According to r²SCAN, SrZnOTe [P212121, No. 19] has a Zn quadrupolar coupling constant CQ (absolute value) of 19.6 MHz, a highest pure quadrupole resonance frequency of zinc of 5.73 MHz, a principal EFG component Vzz at the O site of 7.13 ×10²¹ V/m², an electric field gradient asymmetry η at the oxygen nucleus of 0.46, an O quadrupolar coupling constant CQ (absolute value) of 4.42 MHz and a highest pure quadrupole resonance frequency of oxygen of 1.28 MHz.